DFT results

crystal	symmetry	theory	remark	result
Zn3PBr3	Pm	r2SCAN+rVV10	-	cell volume V 178.3 Å³; number of formula units Z 1; volume per atom 25.47 Å³
Ca3V2O8	C2/m	PET-OMat-S (machine-learned potential)	-	cell volume V (26 atoms) 356.3 Å³
BaSrRu2O8	R-3	r²SCAN	-	cell volume V (hexagonal axes) 585.7 Å³; number of formula units Z 3
HfGe3O8	P-42m	r²SCAN	-	cell volume V (12 atoms) 121.2 Å³
RuCuAl2	Fm-3m	HSE06	-	cell volume V (Z = 4) 209.6 Å³
MgZnSe2	P-4m2	LDA	-	cell volume V 93.57 Å³; number of formula units Z 1; volume per atom 23.39 Å³
Ba4SrHf5O15	R-3m	r²SCAN	-	cell volume V (hexagonal axes) 1084 Å³; number of atoms in the cell 75; volume per atom 14.46 Å³
AgTlTe	Cmcm	MACE-MPA-0 (machine-learned potential)	doubtful: it relaxed to a cell whose proportions differ from the given one's by over 8%	cell volume V 359.0 Å³; number of atoms in the cell 12
CaAg2Se4	I41/a	BEEF-vdW	doubtful: it relaxed to a cell whose proportions differ from the given one's by over 8%	cell volume V 747.2 Å³; number of atoms in the cell 28; volume per atom 26.69 Å³
aluminate sodalite Sr4Al6O12S	-	r2SCAN+rVV10	-	cell volume V 791.7 Å³; number of atoms in the cell 46
Hf5C4S	R-3m	GGA-PBEsol	-	cell volume V (hexagonal axes) 396.4 Å³; number of atoms in the cell 30
NH4MgF3	P-4m2	rev-vdW-DF2	-	cell volume V 68.40 Å³; number of atoms in the cell 9
Ti2Rh2In	P4/mbm	r²SCAN	-	cell volume V (Z = 2) 162.7 Å³
Ge3Si	P3m1	PET-OMAD-S (machine-learned potential)	-	cell volume V (8 atoms) 175.7 Å³; volume per atom 21.96 Å³
Cs2TlAsBr6	Fm-3m	GGA-PBE	-	cell volume V (Z = 4) 1583 Å³
In3GaBSb5	R3m	PET-MAD-S 1.6 (machine-learned potential)	-	cell volume V (hexagonal axes) 908.5 Å³; number of formula units Z 3; volume per atom 30.28 Å³
TiNb2SiGe5	C2	HSE03	-	cell volume V 281.1 Å³; number of formula units Z 2; volume per atom 15.62 Å³
wolframite InNbO4	-	r²SCAN	-	cell volume V (Z = 2) 145.5 Å³
BiBO3	Cc	r²SCAN	-	cell volume V (20 atoms) 257.2 Å³
Pd2Ge	P6_3/mmc	MACE-MPA-0 (machine-learned potential)	-	cell volume V (6 atoms) 92.26 Å³; volume per atom 15.38 Å³
PdB4	R-3m	HISS+SOC	-	cell volume V (hexagonal axes, Z = 3) 120.7 Å³
SnSi7	Pmm2	LDA	-	cell volume V 170.1 Å³; number of atoms in the cell 8; volume per atom 21.26 Å³
MnInGaF6	P312	r2SCAN+U	-	cell volume V 148.8 Å³; number of atoms in the cell 9
MgCdTe2	R3m	r2SCAN+rVV10	-	cell volume V (hexagonal axes) 407.8 Å³; number of formula units Z 3